PdGeSeS2 in #12, F replacing Se (FSe), in the growth environment that most promotes this defect by r2SCAN+rVV10 with HSE06 band edges -> formation energy with Fermi level at valence band top (charge +1) 0.76 eV, formation energy with Fermi level at valence band top (charge 0) 1.91 eV, formation energy with Fermi level at valence band top (charge -1) 3.42 eV
BiPS4 in #73, vacant S site (VS), Wyckoff position 16f (0.1, 0.11, 0.5), at the chemical potential limit most favorable to the defect by r2SCAN+rVV10 with HSE06 band edges (remark: further charges may be stable) -> formation energy with Fermi level at valence band top (charge +2) -1.57 eV, formation energy with Fermi level at valence band top (charge +1) -0.13 eV, formation energy with Fermi level at valence band top (charge 0) 0.92 eV
Mg2BrCl3 in R-3m, Cl on Br's site, in the growth that favours it most by r2SCAN+rVV10 with HSE06 band edges -> formation energy with Fermi level at valence band top (charge 0) 0.01 eV, formation energy with Fermi level at valence band top (charge -1) 7.31 eV, formation energy with Fermi level at valence band top (charge -2) 13.96 eV
ordered Cu3Ta0.5Nb0.5Se4 in #216, vacant Nb site (VNb), in the growth environment that most promotes this defect by r2SCAN with HSE06 band edges -> formation energy with Fermi level at valence band top (charge -2) 4.71 eV, formation energy with Fermi level at valence band top (charge -3) 7.45 eV
Ba2CaUO6 in #12, F replacing O (FO), 4i, frac. coords. 0.27 0 0.19, growth conditions minimizing the defect's E_form by r2SCAN with HSE06 band edges -> formation energy with Fermi level at valence band top (charge +1) -2.48 eV, formation energy with Fermi level at valence band top (charge 0) 0.25 eV
InSbS3 in #62, Sn replacing In (SnIn), in the growth environment that most promotes this defect by r2SCAN+rVV10 with HSE06 band edges (remark: further charges may be stable) -> formation energy with Fermi level at valence band top (charge +1) -1.35 eV, formation energy with Fermi level at valence band top (charge -1) 2.32 eV
CuMgVO4 in #63, N replacing O (N_O), Wyckoff position 8f (0, 0.24, 0.53), at the chemical potential limit most favorable to the defect by r2SCAN with HSE06 band edges (remark: further charges may be stable) -> formation energy with Fermi level at valence band top (charge 0) 3.64 eV, formation energy with Fermi level at valence band top (charge -1) 4.39 eV
Ag3BO3 in #167, F replacing O (FO), in equilibrium with the competing phases the host would decompose into by r2SCAN with HSE06 band edges -> formation energy with Fermi level at valence band top (charge +1) 0.27 eV, formation energy with Fermi level at valence band top (charge -1) 4.14 eV
Na2PtSe2 in #36, Na interstitial (Na_i), in the growth environment that most promotes this defect by r2SCAN with HSE06 band edges -> formation energy with Fermi level at valence band top (charge +1) 0.46 eV, formation energy with Fermi level at valence band top (charge 0) 2.23 eV
CaB2C2 in #140, Be replacing B (BeB), in the growth environment that most promotes this defect by r2SCAN with HSE06 band edges (remark: further charges may be stable) -> formation energy with Fermi level at valence band top (charge -1) 2.20 eV
AgCuInGaTe4 in #82, vanadium replacing Cu, in the growth environment that most promotes this defect by r2SCAN+rVV10 with HSE06 band edges -> formation energy with Fermi level at valence band top (charge +2) 0.57 eV, formation energy with Fermi level at valence band top (charge +1) 0.71 eV, formation energy with Fermi level at valence band top (charge 0) 1.76 eV, formation energy with Fermi level at valence band top (charge -1) 3.29 eV
cubic BaSnO3, F replacing O (FO), in the growth environment that most promotes this defect by r2SCAN with HSE06 band edges (remark: further charges may be stable) -> formation energy with Fermi level at valence band top (charge +1) -2.08 eV